Simulation summary

## Sr3TiCr2O9 (P3m1), neutral O vacancy (next to 2 Cr), 45-atom cell
PBEsol results
density of states within about 0.4 eV of the Fermi level: 0.360 states/eV per atom
net spin moment of the cell: 0.006 μB
largest spin moment on one atom: 1.743 μB

## Nb-Ir compound Nb₃Ir (Pm3̄n), Bi dopant on an Ir site, 1 in 8
r2SCAN results
density of states within about 0.4 eV of the Fermi level: 0.768 states/eV per atom

## La3P2S (P-3m1), neutral La vacancy (next to 3 P and 3 S), 54-atom cell
PBEsol results
remark: doubtful
density of states within about 0.4 eV of the Fermi level: 0.240 states/eV per atom

## Hf4 Se8 Sn1 Te2 (P3m1)
rev-vdW-DF2 results
density of states within about 0.4 eV of the Fermi level: 0.153 states/eV per atom